Computed values

r²SCAN predicts that RbH2PO2 in Pnma, no. 62 has a vibrational entropy (50 K) of 26.4 J/(mol K), a vibrational entropy (100 K) of 63.0 J/(mol K), a vibrational entropy (200 K) of 111.6 J/(mol K), a vibrational entropy (298 K) of 144.6 J/(mol K), a vibrational entropy (600 K) of 214.8 J/(mol K) and a vibrational entropy (1000 K) of 277.8 J/(mol K).

r²SCAN predicts that SmScO3 in Pnma, no. 62 has an isochoric heat capacity (50 K) of 15.0 J/(mol K), an isochoric heat capacity (100 K) of 40.0 J/(mol K), an isochoric heat capacity (200 K) of 79.5 J/(mol K), an isochoric heat capacity (298 K) of 99.0 J/(mol K), an isochoric heat capacity (600 K) of 117.0 J/(mol K) and an isochoric heat capacity (1000 K) of 122.0 J/(mol K).

PBEsol+DMFT gives VPt2Ga in P6_3/mmc, no. 194 an electronic heat capacity coefficient γ of 18.460 mJ/(mol K²).

r²SCAN gives SrPd4CuSn2 in R-3m, no. 166 an energy above hull of 65 meV/atom, a cohesive energy of 4.11 eV/atom, a states at Fermi level of 0.46 per eV per atom, an unenhanced Sommerfeld coefficient of 8.72 mJ/(mol K²), a density of 8.65 g/cm³ and a formation energy with spin-orbit coupling of -0.523 eV/atom.

r²SCAN gives Li2Mg3Au2Cd in P-4m2 an energy above hull of 0.0 meV/atom, a cohesive energy of 2.50 eV/atom, a states at Fermi level of 0.30 per eV per atom, an unenhanced Sommerfeld coefficient of 5.60 mJ/(mol K²), a density of 7.04 g/cm³ and a formation energy with spin-orbit coupling of -0.486 eV/atom.

PBEsol predicts that hexagonal close-packed Sr has a lowest optical phonon at the zone centre (negative if imaginary) of 41.40 cm⁻¹, a mean linear thermal expansion coefficient at 300 K of 22.19 10⁻⁶/K, a thermal expansion coefficient across the c axis at 300 K of 22.04 10⁻⁶/K, a mean Grüneisen parameter at 300 K of 0.982, a heat capacity at constant pressure at 300 K of 26.17 J/(mol K) and an entropy at 298.15 K of 54.65 J/(mol K). In the lab, Sr (Fm-3m) shows a linear thermal expansion coefficient of 22 10⁻⁶/K, a Grüneisen parameter of 1, a heat capacity of 25.1 J/(mol K) (298 K) and a standard entropy of 54.4 J/(mol K) (298 K). In the lab, Sr (fcc, Fm-3m) shows a linear thermal expansion coefficient of 23 10⁻⁶/K (293 K).

r²SCAN predicts that ScVO4 in Cmcm, no. 63 has a lowest optical phonon at the zone centre (negative if imaginary) of 142.1 cm⁻¹, a mean linear thermal expansion coefficient at 300 K of 4.950 10⁻⁶/K, a mean Grüneisen parameter at 300 K of 0.551, a heat capacity at constant pressure at 300 K of 108.78 J/(mol K) and an entropy at 298.15 K of 104.22 J/(mol K). In experiments on ScVO4 (zircon, I41/amd), the linear thermal expansion coefficient is 3.9 10⁻⁶/K (along a, 293 to 1473 K, high-temperature XRD).

r2SCAN+rVV10 gives Ca3SnTe4 in P4/mmm, no. 123 an isochoric heat capacity (50 K) of 96.8 J/(mol K), an isochoric heat capacity (100 K) of 158.4 J/(mol K), an isochoric heat capacity (200 K) of 187.2 J/(mol K), an isochoric heat capacity (298 K) of 193.6 J/(mol K), an isochoric heat capacity (600 K) of 198.4 J/(mol K) and an isochoric heat capacity (1000 K) of 199.2 J/(mol K).